Simulation summary

[PBEsol] In3Al2N2P3 [R3m]: conventional cell volume (hexagonal axes) = 573.6 Å³, number of formula units Z = 3, volume per atom = 19.12 Å³
[r2SCAN] Hf2RhCu3 [P4mm]: cell volume V (6 atoms) = 91.26 Å³, volume per atom = 15.21 Å³
[PBEsol] Ba4CuAgO8 [Cmmm]: unit cell volume = 421.7 Å³, number of formula units Z = 2
[MACE-MPA-0 (machine-learned potential)] TiBiAl2O6 [R32]: volume of the conventional unit cell (hexagonal axes, 30 atoms) = 311.1 Å³, volume per atom = 10.37 Å³
[r2SCAN+rVV10] HfMo2S8 [C2/m]: unit-cell volume = 493.6 Å³, number of formula units Z = 2, volume per atom = 22.44 Å³
[r2SCAN] Nb4TiC5 [R-3m]: volume of the unit cell (hexagonal axes) = 331.3 Å³, number of atoms in the cell = 30
[r2SCAN] CsAsTeO6 [Imma]: unit-cell volume = 481.0 Å³, number of formula units Z = 4
[PBE+D3(BJ)] TiSnS3Se [P3m1]: unit-cell volume (Z = 1) = 126.9 Å³, volume per atom = 21.14 Å³
[r2SCAN] Bi2S2Se [Immm]: unit cell volume (Z = 2) = 301.1 Å³, volume per atom = 30.11 Å³
[r2SCAN+rVV10] Sb2AsP [Pm]: volume of the unit cell (4 atoms) = 98.76 Å³
[PBE] LiLaPtSn [F-43m]: conventional cell volume = 339.2 Å³, number of atoms in the cell = 16
[PET-MAD-S 1.6 (machine-learned potential)] SrZrO3 [Imma]: unit-cell volume (Z = 4) = 277.9 Å³
[r2SCAN] NaScTi2O6 [R3]: cell volume (hexagonal axes, 30 atoms) = 327.6 Å³
[SevenNet-l3i5 (machine-learned potential)] TiNbCN [R3m]: unit cell volume (hexagonal axes) = 128.1 Å³, number of formula units Z = 3
[PBE] Ag3BiS3 [R3c]: unit cell volume (hexagonal axes) = 997.2 Å³, number of formula units Z = 6
[SevenNet-l3i5+D3(BJ) (machine-learned potential)] Li6CdBr8 [Fm-3m]: volume of the conventional unit cell = 1296 Å³, number of atoms in the cell = 60
[PET-MAD-S 1.6 (machine-learned potential)] ScPd4ZnGa2 [I-4m2]: unit-cell volume (Z = 4) = 482.3 Å³
[PBEsol] cubic Cs2HfBr6: unit cell volume = 1249 Å³, number of atoms in the cell = 36
[r2SCAN] Y4RuZn3 [P4/mmm]: cell volume V (8 atoms) = 175.0 Å³
[r2SCAN] AcRuCoO6 [P-31c]: volume of the conventional unit cell = 235.8 Å³, number of formula units Z = 2
[MACE-MPA-0+D3(BJ) (machine-learned potential)] beta-Ga2O3: conventional cell volume = 214.4 Å³, number of atoms in the cell = 20
[PBE] Zn5S2Se2Te [I-4m2]: unit cell volume = 465.4 Å³, number of formula units Z = 2, volume per atom = 23.27 Å³
[r2SCAN] AgVO3 [R-3]: unit cell volume (hexagonal axes, 30 atoms) = 356.0 Å³
[PBE] rock-salt SrS [Fm-3m]: unit-cell volume (Z = 4) = 222.6 Å³